According to LAK, Ce2AsCl2I (space group P4mm) (+3% uniaxial strain along [001]) has a density of electronic states g(E) within roughly 0.2 eV on either side of the Fermi level of 1.696 states/eV per atom, a degree of spin polarisation around EF of 98.83 % and a largest on-site spin moment of 1.145 μB.
At the DFT (r2SCAN) level, B2Fe5Nb2Ta (space group P4/mbm) shows a DOS at EF with SOC of 0.33 per eV per atom and a cohesive energy per atom with spin-orbit coupling (SOC) of 5.78 eV/atom.
At the DFT (PBEsol) level, Nb4O5 (space group P42/nmc) shows a calculated density of 7.15 g/cm3, an energy relative to competing phases of 35 meV per atom and a N(EF) of 0.30 per eV per atom.
According to hybrid DFT (HSE06), Ho on Na's site in Na4MgTeO6 (space group C2) (site 2b at 0 0.16 0.5) (remark: further charges may be stable; 4f levels left out) has a transition level (0/2+) above Ev of 3.49 eV and a transition level (0/2+) below Ec of 1.11 eV.